Computed values

crystal  symmetry  case  theory  bulk modulus B0 [GPa]
K2Li2SeTe  P4mm, #99  -  PBEsol  23
Ca3InAs2N  Immm, #71  -  r2SCAN  66
CaHf5TiTaCo7Sb8  R3m, #160  -  r2SCAN  125
Y2Sc2As3S  Cmmm  -  PET-OMAD-S (machine-learned potential)  87
Na2Mg2FeH8  Pbam, #55  -  r2SCAN  45
HgCd5Te2Se4  C2, #5  -  r²SCAN+rVV10  49
EuTiO3Cl  C2/m, #12  -  r2SCAN  94
Ca2Sb2S5  P2_1/c, #14  -  r²SCAN+rVV10  38
K2BiSbS2Te2  P2_1/m, #11  2/2 superlattice  MACE-MPA-0 (machine-learned potential)  23
Sc6Fe2Au  Immm  -  r2SCAN  75
Tb3WO6(BO3)  P63  -  r2SCAN  141
Er3Ni2Ga4  C2/m, #12  -  r2SCAN  98
RhTiF6  P-1  -  r²SCAN+U  25
ZrMnP  Pnma, #62  -  r2SCAN  159
La2Cu  I4/mmm  -  r2SCAN  40
BaSr3Co4O12  P1, #1  -  r²SCAN+U  88